Ba2Cu2TeSeF2 (space group P4mm, no. 99); r2SCAN shifted to the HSE06 gap; refractive index at 589 nm (across c) 2.64; refractive index at 589 nm (along c) 2.40